crystal; space group; case; method; remark; result
ordered Ba0.5Sr1.5Sn; No. 26; -; r²SCAN; -; "electric field gradient Vzz at Ba 5.96 ×10²¹ V/m²; EFG asymmetry parameter η at the Ba site 0.32; magnitude of CQ(Ba) 34.0 MHz; highest pure quadrupole resonance frequency of barium 17.3 MHz"
CaY2Se2S2; P2/m; -; r2SCAN+rVV10; -; "C11 109 GPa; C12 27.9 GPa; C13 30.7 GPa; C22 108 GPa; C23 26.4 GPa; C33 74.1 GPa"
Hf3ScN4; No. 221; C interstitial defect; r²SCAN; with one N atom pushed out of its site, sensitive to the k-mesh; binding energy of a single interstitial C atom -4.20 eV
In2CdCu2Se5; No. 8; electrons in the conduction band; HSE06 + spin-orbit coupling; -; "maximum power factor per unit relaxation time (PF/τ) at 300 K 0.97 ×10¹⁰ W/(m K² s); maximum power factor per unit relaxation time (PF/τ) at 600 K 3.0 ×10¹⁰ W/(m K² s); maximum power factor per unit relaxation time (PF/τ) at 900 K 5.6 ×10¹⁰ W/(m K² s)"